Compound  Space group  Theory  Remark  Net magnetic moment [μB/formula unit]
CaBi$_{2}$Te$_{4}$  R$\bar{3}$m  HSEsol  -  0.00
OsIrSiP$_{7}$  P1  r2SCAN  -  0.00
LaIrGe$_{3}$  I4mm  r2SCAN  -  0.00
Rb2Mn3SnO9  P63/m  PBE+U  another spin order may be lower  9.0
Co4AgRu5  P4/mmm  vdW-DF-C09  doubtful; another spin order may be lower  3.45
TiCoIrAl  Pmmm  PBEsol  another spin order may be lower  0.88
wurtzite indium phosphide  -  HSE06+D3  -  0.00
RbCl$_{4}$  I4$_{1}$/amd  r²SCAN+rVV10  -  0.00
ZrVS$_{4}$  P2/m  HISS  another spin order may be lower  1.00
perovskite YTiO$_{3}$  -  r2SCAN  -  1.0
Eu$_{3}$BN$_{2}$Br$_{3}$  R$\bar{3}$m  r2SCAN  the magnetic order is undecided  21.00
Ag3SbO3  R-3  r²SCAN+rVV10  -  0.00
HfVH4  P4/mmm  r2SCAN  -  1.9
KSn2IrS6  C2/m  r2SCAN  -  0.00
CoPd$_{17}$Si$_{9}$  Amm2  r2SCAN  the magnetic order is undecided  1.92
Sc$_{6}$ThHf$_{7}$N$_{14}$  R$\bar{3}$  r2SCAN  -  0.00
NaTlF4  P4/mmm  r²SCAN+rVV10  -  0.00
Li$_{3}$RhH$_{4}$  Cmcm  r2SCAN  -  0.00
Ti$_{4}$SnC$_{3}$  P6$_{3}$/mmc  r2SCAN  -  0.00
Bi$_{3}$Sb$_{2}$Te$_{2}$  C2/m  r²SCAN+rVV10  -  0.00
HfPd  Cmcm  PBE  -  0.00
HgZnAsBr  Pna21  r2SCAN  -  0.00
Ba7La16Cu4Pt4VO40  P1  HSE06  the magnetic order is undecided  1.00
CoGaSn$_{2}$Sb$_{3}$  P1  r²SCAN+rVV10  the magnetic order is undecided  0.15
cobalt niobate  P4$_{2}$/mnm  PBEsol  other calculations of this phase find no net moment  3.00
SrGa$_{2}$P$_{2}$  R$\bar{3}$m  r²SCAN+rVV10  -  0.00
Rb$_{2}$Lu$_{3}$AuO$_{6}$  R$\bar{3}$m  HSE06  -  0.00
Rb$_{4}$V$_{2}$O$_{5}$  P2$_{1}$/c  r2SCAN  -  0.00
calcite-type titanium borate  -  r²SCAN+rVV10  -  1.0
O1-nickel dioxide  P$\bar{3}$m1  r²SCAN+rVV10  -  0.00
Ce$_{2}$Mn$_{3}$FeGe$_{4}$  C222  PBEsol  another spin order may be lower  6.94
LuTaO4  I41/amd  r2SCAN  -  0.00